| Crystal | Symmetry | System | Functional | Remark | Result |
|---|---|---|---|---|---|
| AgMg$_2$Sn | P4/mmm | - | r2SCAN | - | CIELAB lightness L* 85; colour parameter a* -3; b* value -4; CIE 1976 a,b chroma 5 |
| Cu$_3$Ga$_2$Pt$_4$ | C2/m | - | r2SCAN | - | mean imaginary part of the interband dielectric function from 800 to 2500 nm 31 |
| calcium dioxide (CaO$_2$) | C2/c | electrons in the conduction band | HSE06 + SOC | - | thermoelectric power at 600 K and a carrier density of 1e+18 cm⁻³ -818 μV/K; thermoelectric power at 600 K and a carrier density of 1e+19 cm⁻³ -620 μV/K; thermoelectric power at 600 K and a carrier density of 1e+20 cm⁻³ -422 μV/K; thermoelectric power at 600 K and a carrier density of 1e+21 cm⁻³ -224 μV/K |
| CuP$_2$Zr | P4/nmm | - | r2SCAN | - | modulus of rigidity 68.8 GPa; Young's modulus 178 GPa; transverse contraction ratio 0.29; mass per unit volume 5.97 g/cc; hydrostatic bulk modulus 141 GPa; universal elastic anisotropy index 0.05 |
| HfS$_8$Sn$_2$Zr | - | (100) thin film, roughly 12 angstroms thick | PBEsol | - | conduction band minimum below the vacuum level 5.6 eV |
| film of cubic TbHg(100) on cubic Cu$_3$TaSe$_4$(100) | - | - | r2SCAN+rVV10 with HSE06 band edges | this method failed a lab check: a barrier's change between two metals on one substrate; 4f levels left out | n-SBH 0.922 eV; p-SBH 1.47 eV |
| anatase TiO2 | I41/amd | interstitial H, in the growth that favours it most | r2SCAN with HSE06 band edges | - | formation energy with the Fermi level at midgap -0.47 eV |
| Rb2CaThSe4 | P2/m | - | r2SCAN+rVV10 | - | E$_{form}$ -2.0 eV atom⁻¹ |